Computed values

r2SCAN+rVV10 run on Bi2TeSeBr2 (space group P3m1) finished: average Bader charge of Bi = 1.11 e, average Bader charge of Te = -0.41 e, average Bader charge of Se = -0.65 e, average Bader charge of Br = -0.58 e
r2SCAN+rVV10 run on MgGeO3(110) (C2/c)/C(111) (Fd-3m) stack finished: minimum distance across the interface d_min = 1.40 Å
PBE0 run on Cs4I3F (space group Pm-3m) (remark: doubtful: it includes the strain energy of another functional's geometry) finished: excess enthalpy over a mechanical mixture of Fm-3m CsF and Fm-3m CsI = 126.6 meV per atom
HSE06 run on tetragonal thulium digermanate (remark: 4f levels left out) finished: calculated VBM–CBM gap = 5.80 eV
HSE06+D3 run on rock-salt strontium sulphide (space group Fm-3m) finished: magnetization M = 0.00 Bohr magnetons per atom
PBEsol run on Ti2V9Se16 (space group P-1) finished: theoretical density = 6.25 g/cm³, decomposition energy ΔEd (compound minus competing phases) = 12 meV per atom, density of states at the Fermi energy = 0.43 per eV per atom
r²SCAN run on Pr2NI (space group P63/mmc) finished: r2SCAN product λ⟨ω²⟩ of EPC constant and mean square phonon frequency = 164 meV², electron-phonon-coupling-weighted log-average phonon energy = 17.9 meV
r²SCAN run on Hf6CN2 (space group P-31m), (10-10) surface finished: surface energy = 2.26 J/m²
r2SCAN+rVV10 run on CdBeTe2 (space group Pna21), (010) surface finished: surface ionization energy = 5.53 eV
r²SCAN run on BaCaMg (space group I4mm) finished: theoretical density = 2.63 g/cm³
r²SCAN run on CoUSe3 (space group Pnma) finished: Co-site Vzz = -2.59 ×10²¹ V/m², η of the EFG at Co = 0.52, Co quadrupolar coupling constant CQ (absolute value) = 26.3 MHz, highest nuclear quadrupole resonance frequency of cobalt = 5.48 MHz
r2SCAN shifted to the HSE06 gap run on Li3In3RhO8 (space group R-3m) finished: calculated energy difference ΔE (absorption onset minus band gap) = 0.11 eV, photon energy hν at the 10 per micron onset of direct absorption = 2.15 eV, direct absorption coefficient at 589 nm = 5.7 per μm, ideal PCE at 0.5 μm absorber thickness (direct transitions only) = 17.2 %